Computed values

1. Sn2GeSe6 (space group R-3): LDA (remark: doubtful: the gap is so narrow that the bands may be inverted) me* 0.30 m_e
2. MgAu₂O₄ (space group I4₁/a): r²SCAN me* 3.90 m_e
3. C₁₀H₂₁Cl₂N₃OPt (space group P1̄): r2SCAN+rVV10 me* 7.80 m_e
4. AgZnAsO4 (space group I-4): TASK me* 0.40 m_e
5. TlAc₂US₆ (space group R3): r2SCAN+rVV10 me* 9.20 m_e
6. Tl₂Pd₂O₇ (space group Fd3̄m): r²SCAN me* 0.54 m_e
7. Sc₂SeTe₂ (space group R3m): BEEF-vdW me* 0.56 m_e
8. InSbS₄ (space group Imma): r²SCAN me* 0.51 m_e
9. SiC2N4 (space group Pn-3m), +2% biaxial strain in the (001) plane: r²SCAN (remark: doubtful) me* 0.79 m_e
10. Rb₂La₂PaS₆ (space group C2/m): r2SCAN+rVV10 me* 3.50 m_e
11. AgTeO₄ (space group Cccm): r²SCAN me* 1.60 m_e
12. Tl₂HgUS₄ (space group P2/m): r2SCAN+rVV10 me* 2.10 m_e
13. K₅Eu₂Si₄O₁₃F (space group P2₁/m): r²SCAN me* 43.00 m_e
14. Ba3AlS4Br (space group Pnma): r2SCAN+rVV10 me* 0.79 m_e
15. LiAgAl₂S₄ (space group I4̄2m): LAK me* 0.33 m_e
16. Dy₃CoGaSe₇ (space group P6₃): r²SCAN me* 7.40 m_e
17. YScS3 (space group Pnma): r²SCAN me* 0.47 m_e
18. Cu₂ZrTeSeS (space group C2/m): r²SCAN me* 0.81 m_e
19. AgSnI₃ (space group P1): GGA-PBEsol (remark: doubtful) me* 0.24 m_e
20. KRb₃Na₂Ir₂Br₁₂ (space group Cm): r²SCAN (remark: doubtful) me* 0.95 m_e
21. BaMgVF₆ (space group P3̄1c): r2SCAN+U me* 0.56 m_e
22. RbCl₂ (space group I4/mmm), (110) plane strained biaxially by +1.5%: r2SCAN+D3(BJ) me* 1.46 m_e
23. BaSiCl₆ (space group Fm3̄m): r²SCAN me* 0.59 m_e
24. Rb₂Mo₃O₉(SeO₃) (space group P6₃): r²SCAN me* 8.80 m_e